Computed values

| crystal | space group | functional | remark | result |
|---|---|---|---|---|
| Th2FeB10 | Pbam, No. 55 | r2SCAN | - | total magnetic moment per formula unit 0.00 μB |
| niobium triselenide | Cmcm, No. 63 | rev-vdW-DF2 | - | total magnetic moment 0.00 μB/formula unit |
| titanium(III) oxyfluoride | R-3m, No. 166 | PBEsol | another spin order may be lower | net moment per formula unit 1.00 μB |
| Zr7Ir3 | P63mc, No. 186 | r2SCAN | - | total spin moment per formula unit 0.00 μB |
| ZrTiCo6Al4 | I4/mmm | optB88-vdW | another spin order may be lower | total magnetic moment 2.15 μB/formula unit |
| ZrB8 | P-1 | r2SCAN | - | magnetic moment 0.00 μB per formula unit |
| LiRhCdSn | F-43m | r2SCAN+rVV10 | - | net moment per formula unit 0.00 μB |
| hafnium pentatelluride | Cmcm, No. 63 | r2SCAN+D4 | - | magnetic moment 0.00 μB/formula unit |
| rubidium lead trichloride | Cm, No. 8 | r2SCAN+rVV10 | - | total spin moment per formula unit 0.00 μB |
| Eu12Pd6Ge | Im-3, No. 204 | PBE+U | another spin order may be lower | magnetic moment 88.22 μB per formula unit |
| BaSiB2Te6 | P1, No. 1 | HSEsol | - | magnetic moment 0.00 μB per formula unit |
| ScSb3Te6 | P21/m | r2SCAN+rVV10 | - | net moment per formula unit 0.00 μB |